PBEsol run on potassium cadmium bismuth chloride (KCdBiCl6) (space group P312, no. 149) (remark: doubtful) finished: hole mass (harmonic mean over directions) = 5.833 m_e
r2SCAN+rVV10 run on ruthenium niobium oxide (RuNb2O7) (space group C222_1, no. 20) finished: largest atomic moment = 1.01 μB, magnetisation = 0.00 T, lead of parallel spins over the best other order = -127 meV per magnetic atom
r²SCAN run on L12 ScPt3 (space group Pm-3m, no. 221) finished: permittivity at 633 nm (ε1) = 22, permittivity at 633 nm (ε2) = 26
r2SCAN+rVV10 run on C18H16O6 (space group P-1, no. 2) finished: energy above hull = 246 meV/atom, cohesive energy = 5.10 eV/atom, density = 1.50 g/cm³
PBEsol run on rubidium sodium manganese fluoride (Rb2NaMnF6) (space group I4/mmm, no. 139), (100) face, 5.9 Å thin film finished: surface electron affinity = 3.5 eV
r²SCAN run on Sc2SeS2 (space group Immm) finished: vibrational free energy (50 K) = 38 meV/atom, vibrational free energy (100 K) = 35 meV/atom, vibrational free energy (200 K) = 20 meV/atom, vibrational free energy (298 K) = -6 meV/atom, vibrational free energy (600 K) = -126 meV/atom, vibrational free energy (1000 K) = -343 meV/atom
r²SCAN run on Sc-Au compound ScAu3 (space group Pmmn, no. 59) finished: computed band gap = 0.0 eV
r2SCAN+rVV10 run on tetragonal BaTiO3(100) with a TaN(11-20) (P-62m) overlayer finished: shortest distance across = 1.85 Å
PBEsol run on Co-Ni-Cu compound CoNiCu (space group I4mm, no. 107) finished: lowest optical phonon at the zone centre (negative if imaginary) = 168.5 cm⁻¹
r²SCAN run on Mn2Fe(CN)6 (space group P-31m), at 300 K finished: isochoric heat capacity = 2.14 MJ/(m³ K)
HSE06 run on CsCuBr2Cl (space group I4/mmm) finished: computed band gap = 0.4 eV
r²SCAN run on Sc3SiN2 (space group P6_3/mmc, no. 194) finished: shear modulus = 114 GPa, Young's modulus = 274 GPa